* La6Ir2O (space group No. 14), (010) surface, top layer La, then La and Ir: DFT-r2SCAN surface energy σ 0.90 J/m2
* kurgantaite SrCaB5O9Cl·H2O: DFT-r2SCAN (remark: signs depend on the cell's orientation) piezoelectric stress coefficient e31 -0.13 C m⁻², piezoelectric stress coefficient e32 -0.07 C m⁻², piezoelectric stress coefficient e33 0.79 C m⁻², piezoelectric stress coefficient e34 -0.11 C m⁻², piezoelectric stress coefficient e35 0.09 C m⁻², piezoelectric stress coefficient e36 -0.07 C m⁻²
* Y2Pd3CuAl4 (space group P-4m2): DFT-r2SCAN main component Vzz of the EFG tensor at Y 3.49 ×10²¹ V/m², EFG asymmetry parameter η at the Y site 0.14, main component Vzz of the EFG tensor at Cu 0.72 ×10²¹ V/m², EFG asymmetry parameter η at the Cu site 0.00, Cu NQCC (absolute value) 3.81 MHz, highest zero-field quadrupole resonance frequency of the Cu nuclei 1.90 MHz
* TiRu2P2 (space group No. 139), cell parameters taken from ScRu2P2: DFT-PBEsol D(E) averaged from about 0.2 eV below to about 0.2 eV above EF 0.564 states/eV per atom, polarization-averaged intraband plasma energy 4.183 eV, Drude ħω_p (ab-plane component) 3.731 eV, c-axis unscreened plasma energy 4.965 eV, orientationally averaged ρλ figure of merit 12.61 10⁻¹⁶ Ω m², product of resistivity and electron mean free path in the ab plane 14.88 10⁻¹⁶ Ω m²
* GeAsSe (space group No. 52): r2SCAN+rVV10 electron band mass 0.50 mₑ
* NaCaMn2(HPO4)2(PO4) (space group C2/c): r2SCAN+U mean Na Bader volume 8.8 Å3, mean Ca Bader volume 12.2 Å3, mean Mn Bader volume 10.0 Å3, mean H Bader volume 1.3 Å3, mean P Bader volume 2.8 Å3, mean O Bader volume 15.4 Å3
* BaAsS2 (space group No. 5): r2SCAN+rVV10 hole mass along an axis tilted 27° from [10−1] 0.52 mₑ, hole mass along an axis tilted 11° from [101] 2.1 mₑ, hole effective mass along [010] 4.7 mₑ
* TiNb2N (space group No. 129): PET-OMat-S (machine-learned potential) (remark: without LO-TO splitting) highest phonon wavenumber at q = 0 (without LO–TO splitting) 616 cm⁻¹